a-Cr2AlC by r²SCAN (remark: a learned potential made the glass; this method failed its lab check) => total thermal conductivity at 300 K 4.31 W/(m K), electronic thermal conductivity at 300 K 3.39 W/(m K), vibrational thermal conductivity at 300 K 0.92 W/(m K)